Computed values

Ba3Sn2 (space group P43212) was studied in DFT (r2SCAN), where its unit-cell volume (20 atoms) equals 804.2 Å³ and its volume per atom equals 40.21 Å³.
Within PET-OMAD-S+D3(BJ) (machine-learned potential), YSc2Al3N6 (space group Amm2) is found to have a unit cell volume of 246.3 Å³ and a number of atoms in the cell of 24.
Within MACE-MPA-0 (machine-learned potential), cubic In$_{4}$Sb$_{3}$As (space group P-43m) is found to have a volume of the unit cell of 276.1 Å³ and a number of formula units Z of 1.
Within DFT (r2SCAN), Na2MgCl4 (space group Pbam) is found to have a volume of the conventional unit cell (Z = 2) of 310.7 Å³ and a volume per atom of 22.19 Å³.
Within r²SCAN+D4, SbOCl (space group Pnma) is found to have a unit-cell volume of 268.1 Å³ and a number of formula units Z of 4.
monoclinic PbCdInF$_{7}$ (space group Cm) was studied in hybrid DFT (HSE06), where its unit-cell volume equals 322.4 Å³, its number of formula units Z equals 2 and its volume per atom equals 16.12 Å³.
Within DFT (r2SCAN), ScW2N5 (space group P-1) is found to have a volume of the unit cell of 1080 Å³ and a number of atoms in the cell of 80.
InGa3PNSb2 (space group Pmm2) was studied in PET-OMAD-S (machine-learned potential), where its unit cell volume equals 178.2 Å³ and its number of formula units Z equals 1.